{"formula": "Cu₂MnSnOSe₃", "sg": "No. 8", "xc": "r2SCAN", "lowest optical phonon frequency at Γ (imaginary shown as negative) [cm-1]": 51.74}
{"formula": "magnesium germanium nitride", "sg": "No. 122", "xc": "PET-OMat-S (machine-learned potential)", "lowest optical phonon frequency at Γ (imaginary shown as negative) [cm-1]": 245.3}
{"formula": "V4MoAl", "sg": "P4/mmm", "case": "at 4 GPa", "xc": "HSE06", "lowest optical phonon frequency at Γ (imaginary shown as negative) [cm-1]": 89.54}
{"formula": "AgZn2InSe4", "sg": "I-42m", "case": "-3% biaxial strain in the (001) plane", "xc": "PBEsol", "lowest optical phonon frequency at Γ (imaginary shown as negative) [cm-1]": 41.80}